## Ru2Nb2La [I4/mmm, tetragonal]
r2SCAN results
shear modulus G: 31.1 GPa
Young modulus: 86.8 GPa
negative ratio of transverse to axial strain: 0.40
density ρ: 8.39 g cm⁻³
bulk modulus under hydrostatic loading: 137 GPa
universal elastic anisotropy index: 1.2

## Al2ZnNi [P42/mnm, tetragonal]
r2SCAN results
bulk modulus K: 114 GPa

## Rh2O3(II)-type In2O3, uniaxial strain ε = -1.5% along [010]
PBEsol results
remark: doubtful
static relative permittivity: 15

## CdCrO5P [C2/c, monoclinic]
HSE06 results
formation energy from the elements: -2.1 eV per atom

## Mg7Cu2O9 [P-1, triclinic]
r2SCAN results
rms atomic displacement of copper per Cartesian direction at 0 K: 0.039 angstrom
rms atomic displacement of magnesium per Cartesian direction at 0 K: 0.048 angstrom
rms atomic displacement of oxygen per Cartesian direction at 0 K: 0.052 angstrom

## Sb2AsSe2 [C2/m], (20-1) surface, ending in Sb over SbAsSe
r2SCAN+rVV10 results
surface energy γ: 0.3 J/m^2

## SnCoMg2 [P63/mmc, hexagonal], uniaxial strain ε = +2% along [11-20]
SevenNet-0 (machine-learned potential) results
average volume per atom: 18 Å³/atom

## HfAg2Cl6 [R-3, rhombohedral]
rev-vdW-DF2 results
average electron effective mass: 1.28 m0

## PtFeHf2Sb2 [I-42d, tetragonal], +2.4% isotropic strain within the (001) plane
r2SCAN results
reciprocal of the direction-averaged inverse hole effective mass: 0.379 m0
energy relative to the unstrained structure: 19.33 meV/atom
average in-plane stress (tensile positive): 6.275 GPa

## VNbO4 [C2, monoclinic]
r2SCAN+U results
average QTAIM charge of Nb: 2.90 e
average QTAIM charge of V: 1.98 e
average QTAIM charge of O: -1.22 e

## IrZr8 [I4/mmm, tetragonal]
r2SCAN results
total DOS at the Fermi energy calculated with SOC: 1.38 per eV per atom
cohesive energy per atom with spin-orbit coupling (SOC): 5.81 eV per atom

## Ni4ScB4 [P42/nmc, tetragonal]
r2SCAN results
R(450 nm): 47 %
R(550 nm): 60 %
R(633 nm): 58 %
R(650 nm): 56 %

## Pmc21 ScAlN2(010) [wurtzite (10-10)] on F-43m InP(110)
r2SCAN+rVV10 with HSE06 band edges results
valence band offset ΔE_v (positive if lower in InP): -1.69 eV
conduction band offset ΔE_c (positive if lower in InP): 1.13 eV

## interface of Al0.5In0.5P with GaAs0.8125P0.125Sb0.0625, (110) orientation, at the in-plane lattice constant of GaAs
HSE06 with spin–orbit coupling results
valence band offset ΔE_v (positive if lower in GaAs0.8125P0.125Sb0.0625): -0.809 eV
calculated energy gap of Al0.5In0.5P: 2.168 eV
calculated energy gap of GaAs0.8125P0.125Sb0.0625: 1.259 eV

## ZnY2O4(001) [C2/m, monoclinic], top layer O, then Y, from the bulk band edges
r2SCAN results
surface EA: 2.8 eV

## Hf2GeSb3 [P-4m2, tetragonal]
r2SCAN results
shear modulus G: 49.9 GPa
Young modulus: 128 GPa
negative ratio of transverse to axial strain: 0.29
density ρ: 9.87 g cm⁻³
bulk modulus under hydrostatic loading: 99.6 GPa
universal elastic anisotropy index: 1.1